Simulation summary

Calculations on the 119Sn Mössbauer spectrum of Sn4IrMg (I4/mcm) with r²SCAN yield an isomer shift (IS) at the Sn site relative to CaSnO3 or SnO2 of 2.31 mm/s, a Mössbauer quadrupole splitting of tin of 0.46 mm/s, an electric field gradient V_zz at Sn of -4.90 ×10²¹ V/m² and an EFG asymmetry parameter η at the Sn site of 0.94.
With r2SCAN+rVV10, we obtain for the 119Sn Mössbauer spectrum of SnIn2YSe4 (P2/m) an isomer shift (IS) at the Sn site relative to CaSnO3 or SnO2 of 3.61 mm/s, a Mössbauer quadrupole splitting of tin of -0.16 mm/s, an electric field gradient V_zz at Sn of 1.93 ×10²¹ V/m² and an EFG asymmetry parameter η at the Sn site of 0.41.
Calculations on the 119Sn Mössbauer spectrum of SnCaBa (P4/nmm) with r²SCAN yield an isomer shift (IS) at the Sn site relative to CaSnO3 or SnO2 of 1.83 mm/s, a Mössbauer quadrupole splitting of tin of -0.25 mm/s, an electric field gradient V_zz at Sn of 3.07 ×10²¹ V/m² and an EFG asymmetry parameter η at the Sn site of 0.00.
Calculations on the 119Sn Mössbauer spectrum of SnScCa (P4/nmm) with r²SCAN yield an isomer shift (IS) at the Sn site relative to CaSnO3 or SnO2 of 1.75 mm/s, a Mössbauer quadrupole splitting of tin of -0.17 mm/s, an electric field gradient V_zz at Sn of 2.06 ×10²¹ V/m² and an EFG asymmetry parameter η at the Sn site of 0.00.
With r²SCAN, we obtain for the 119Sn Mössbauer spectrum of Ca3Rh9Sn3Si2 (P-62m) an isomer shift (IS) at the Sn site relative to CaSnO3 or SnO2 of 1.44 mm/s, a Mössbauer quadrupole splitting of tin of -0.82 mm/s, an electric field gradient V_zz at Sn of 9.82 ×10²¹ V/m² and an EFG asymmetry parameter η at the Sn site of 0.12.
With r²SCAN, we obtain for the 119Sn Mössbauer spectrum of Sn3CoTi5 (P6_3/mcm) an isomer shift (IS) at the Sn site relative to CaSnO3 or SnO2 of 1.70 mm/s, a Mössbauer quadrupole splitting of tin of 1.05 mm/s, an electric field gradient V_zz at Sn of -11.9 ×10²¹ V/m² and an EFG asymmetry parameter η at the Sn site of 0.62.
Calculations on the 119Sn Mössbauer spectrum of SnBF4 (P21/c) with r²SCAN yield an isomer shift (IS) at the Sn site relative to CaSnO3 or SnO2 of 3.27 mm/s, a Mössbauer quadrupole splitting of tin of -3.59 mm/s, an electric field gradient V_zz at Sn of 39.7 ×10²¹ V/m² and an EFG asymmetry parameter η at the Sn site of 0.76.
With r²SCAN, we obtain for the 119Sn Mössbauer spectrum of SnCu4Ba2Sb3 (P-4m2) an isomer shift (IS) at the Sn site relative to CaSnO3 or SnO2 of 2.33 mm/s, a Mössbauer quadrupole splitting of tin of 2.20 mm/s, an electric field gradient V_zz at Sn of -26.6 ×10²¹ V/m² and an EFG asymmetry parameter η at the Sn site of 0.00.
Calculations on the 119Sn Mössbauer spectrum of SnSc6Sb5 (C2/m) with r2SCAN+rVV10 yield an isomer shift (IS) at the Sn site relative to CaSnO3 or SnO2 of 1.99 mm/s, a Mössbauer quadrupole splitting of tin of -0.08 mm/s, an electric field gradient V_zz at Sn of 0.99 ×10²¹ V/m² and an EFG asymmetry parameter η at the Sn site of 0.08.
Calculations on the 119Sn Mössbauer spectrum of SnKCsO3 (Cmcm) with r²SCAN yield an isomer shift (IS) at the Sn site relative to CaSnO3 or SnO2 of 0.46 mm/s, a Mössbauer quadrupole splitting of tin of -0.60 mm/s, an electric field gradient V_zz at Sn of 6.62 ×10²¹ V/m² and an EFG asymmetry parameter η at the Sn site of 0.76.
Calculations on the 119Sn Mössbauer spectrum of Sn2FrCl5 (I4/mcm) with r2SCAN+rVV10 yield an isomer shift (IS) at the Sn site relative to CaSnO3 or SnO2 of 4.00 mm/s, a Mössbauer quadrupole splitting of tin of -1.33 mm/s, an electric field gradient V_zz at Sn of 14.6 ×10²¹ V/m² and an EFG asymmetry parameter η at the Sn site of 0.77.
With r2SCAN+rVV10, we obtain for the 119Sn Mössbauer spectrum of SnPbSe2 (P4/mmm) an isomer shift (IS) at the Sn site relative to CaSnO3 or SnO2 of 3.72 mm/s and an EFG asymmetry parameter η at the Sn site of 0.00.
Calculations on the 119Sn Mössbauer spectrum of Cu5SnP (P4/mmm) with r²SCAN yield an isomer shift (IS) at the Sn site relative to CaSnO3 or SnO2 of 1.57 mm/s, a Mössbauer quadrupole splitting of tin of 0.87 mm/s, an electric field gradient V_zz at Sn of -10.4 ×10²¹ V/m² and an EFG asymmetry parameter η at the Sn site of 0.00.